With r2SCAN+rVV10 shifted to the HSE06 gap, we obtain for C2H4K2N2O5 in P2_1/c, No. 14 a refractive index n at 32° from [100] (λ = 589 nm) of 1.55, a RI at 589 nm (along b) of 1.67 and an index of refraction at 589 nm for light polarized 12° from the c-axis of 1.72.